Calculated properties

* HfLi₃Ti₂ in #123: r2SCAN meta-GGA frequency of the lowest Γ-point optical mode (negative values denote imaginary frequencies) 81.06 cm^-1
* GaPSc₂ in #63: PET-OMat-S (machine-learned potential) frequency of the lowest Γ-point optical mode (negative values denote imaginary frequencies) 76.92 cm^-1
* NbOClBr2 in C2, -1.6% uniaxial strain along [100]: r2SCAN+D3(BJ) frequency of the lowest Γ-point optical mode (negative values denote imaginary frequencies) 40.32 cm^-1
* RhSi₂ in #225: PET-OMAD-S (machine-learned potential) frequency of the lowest Γ-point optical mode (negative values denote imaginary frequencies) 292.3 cm^-1
* Ag₄CaIn₂Sr₅ in #12: GGA-PBEsol frequency of the lowest Γ-point optical mode (negative values denote imaginary frequencies) -30.28 cm^-1
* BKS₄Si in #82: r2SCAN meta-GGA frequency of the lowest Γ-point optical mode (negative values denote imaginary frequencies) 76.13 cm^-1, average κL at 300 K 2.437 W/m-K, phonon thermal conductivity κph in the plane normal to c at 300 K 2.802 W/m-K, κL along the c axis at 300 K 1.707 W/m-K, mean κ_lat of the monoisotopic crystal at T = 300 K 2.442 W/m-K
* IrSc₂ in #139: optPBE-vdW frequency of the lowest Γ-point optical mode (negative values denote imaginary frequencies) 142.4 cm^-1
* CO2 in P42/mnm, at 6 GPa: PET-MAD-S 1.6+D3(BJ) (machine-learned potential) frequency of the lowest Γ-point optical mode (negative values denote imaginary frequencies) 157.6 cm^-1
* GeIn₂PbTe₂ in #8, +1% biaxial strain parallel to (001): r2SCAN+rVV10 frequency of the lowest Γ-point optical mode (negative values denote imaginary frequencies) 28.59 cm^-1
* AuAlTe2 in I-42d: GGA-PBEsol frequency of the lowest Γ-point optical mode (negative values denote imaginary frequencies) 22.74 cm^-1, average κL at 300 K 0.668 W/m-K, phonon thermal conductivity κph in the plane normal to c at 300 K 0.691 W/m-K, κL along the c axis at 300 K 0.622 W/m-K, mean κ_lat of the monoisotopic crystal at T = 300 K 0.669 W/m-K
* Co₄NiSc₅ in #123, +2.4% uniaxial deformation along [100], cell otherwise fixed: GGA-PBEsol frequency of the lowest Γ-point optical mode (negative values denote imaginary frequencies) 63.19 cm^-1
* Mn₄ScTi in #216, -1% biaxial strain parallel to (111): GGA-PBEsol frequency of the lowest Γ-point optical mode (negative values denote imaginary frequencies) 171.3 cm^-1
* CuSSe₂SnY in #9: GGA-PBEsol frequency of the lowest Γ-point optical mode (negative values denote imaginary frequencies) 35.00 cm^-1
* Li3TaSe2Te2 in Cmm2, +1.5% uniaxial strain along [010]: r2SCAN+D3(BJ) frequency of the lowest Γ-point optical mode (negative values denote imaginary frequencies) 38.87 cm^-1, ⟨ε∞⟩ 3.844, directionally averaged long-wavelength refractive index 1.961
* IrMgRuSn in #216: PET-OMat-S (machine-learned potential) frequency of the lowest Γ-point optical mode (negative values denote imaginary frequencies) 141.3 cm^-1
* Nb₂NiRuSn₂ in #122: GGA-PBEsol frequency of the lowest Γ-point optical mode (negative values denote imaginary frequencies) 96.04 cm^-1
* ordered Cd₀.₇₅Zn₀.₂₅Se in #160: PET-OMat-S+D3(BJ) (machine-learned potential) frequency of the lowest Γ-point optical mode (negative values denote imaginary frequencies) 26.57 cm^-1
* Na₂S₄SnSr in #121: r2SCAN meta-GGA frequency of the lowest Γ-point optical mode (negative values denote imaginary frequencies) 39.14 cm^-1, ⟨ε∞⟩ 4.712, directionally averaged long-wavelength refractive index 2.171, optical birefringence (extraordinary minus ordinary) 0.019
* Al₂As₃In₂Sb in #160, uniaxial strain ε = +1% along [11̄00]: PET-OMat-S (machine-learned potential) frequency of the lowest Γ-point optical mode (negative values denote imaginary frequencies) 25.54 cm^-1
* Cu₂TaTi in #225: PET-OMAD-S (machine-learned potential) frequency of the lowest Γ-point optical mode (negative values denote imaginary frequencies) 118.7 cm^-1
* C₅N₄ in #161, under 2 GPa: PBEsol+D3(BJ) frequency of the lowest Γ-point optical mode (negative values denote imaginary frequencies) 73.08 cm^-1
* wurtzite-stannite CdCu₂Se₄Si, uniaxial strain ε = +1% along [100]: HSE06 hybrid DFT frequency of the lowest Γ-point optical mode (negative values denote imaginary frequencies) 43.17 cm^-1
* AlGeMn₂ in #107: SevenNet-l3i5 (machine-learned potential) frequency of the lowest Γ-point optical mode (negative values denote imaginary frequencies) 79.02 cm^-1
* AlMgRhTi in #216: GGA-PBEsol frequency of the lowest Γ-point optical mode (negative values denote imaginary frequencies) 180.5 cm^-1, ⟨ε∞⟩ 23.63, directionally averaged long-wavelength refractive index 4.861, optical birefringence (extraordinary minus ordinary) 0.000